Simulation summary

1. Pb$_2$Cu(PO$_4$)$_2$ in P$\bar{1}$: r2SCAN+U bulk modulus 64 GPa